DFT results

r2SCAN gives tetragonal Ti₅Co₄Nb (P4/mmm, No. 123) (at 9 GPa) a magnetic moment of 0.33 μB/atom.